Calculated properties

r²SCAN gives Ta5VMn4 in P4/mmm a shear modulus of 114 GPa, a Young's modulus of 294 GPa, a Poisson's ratio (μ) of 0.29, a mass density of 13.5 g/cc, a B of 229 GPa and a universal anisotropy index A^U of 0.27.